1. K2AlH5 in P4/mmm: r2SCAN average volume per atom 15.3 Å³/atom
2. Mg2TiIr5B2 in P4/mbm: r2SCAN net magnetization 0.00 μB/atom